Computed values

formula  space group  system  functional  remark  result
SnW$_{2}$O$_{8}$  P2/c, monoclinic  600 K  r2SCAN  -  κ$_{L}$ along a in a single 100 nm grain 3.4 W/(m K); b-axis lattice thermal conductivity of a single 100 nm grain 2.6 W/(m K); c-axis lattice thermal conductivity of a single 100 nm grain 3.5 W/(m K)
Ti$_{2}$Rh$_{3}$Ge  Cmmm, orthorhombic  -  r2SCAN  -  interband ε$_{2}$ averaged over 800–2500 nm 26
Mn2RhIn  F-43m  -  PBEsol+DMFT  not the ground state  maximum dynamically screened moment of a d shell in the paramagnetic state 3.858 μ_B; max. instantaneous d moment 3.968 μ_B
Mg2Mn3O8  Pmn21  -  HSE06  -  computed band gap 3.46 eV
KRbAl$_{2}$Te$_{4}$  P2/m, monoclinic  -  LDA  -  effective mass of electrons 0.68 m_e
NaSr$_{2}$OsO$_{6}$  P2$_{1}$/c, monoclinic  -  r2SCAN  -  elastic shear modulus 42.4 GPa; Young's modulus E 109 GPa; ν 0.29; volumetric mass density 6.01 g/cc; bulk modulus of elasticity 83.7 GPa; elastic anisotropy (universal index) 0.36
CaAgZnSi$_{2}$  F222, orthorhombic  F222 ordering  HSE06  -  computed band gap 0.00 eV
Ca$_{2}$SiO$_{4}$  P2$_{1}$/m, monoclinic  -  r2SCAN  -  splitting of the top two valence bands 0.29 eV
Sc2SbSe  R-3m  on the lattice of Sc2SbTe  r2SCAN  -  K$_{0}$ 45 GPa
Rb$_{3}$LaU$_{2}$S$_{6}$  C2/m, monoclinic  -  r2SCAN+rVV10  -  main component V$_{zz}$ of the EFG tensor at La 6.87 ×10²¹ V/m²; η$_{Q}$(La) 0.02; absolute value of eQV_zz/h at the lanthanum nucleus 34.2 MHz; highest La NQR frequency 7.33 MHz
Y2NiZnSi2  Pmm2  -  PBEsol+DMFT  -  maximum dynamically screened moment of a d shell in the paramagnetic state 0.057 μ_B; max. instantaneous d moment 0.991 μ_B; effective mass enhancement 1.068
In$_{2}$GaSe$_{4}$  I$\bar{4}$2m, tetragonal  -  r2SCAN+rVV10  -  shortest Ga–Se distance 2.41 Å; shortest In–Se distance 2.68 Å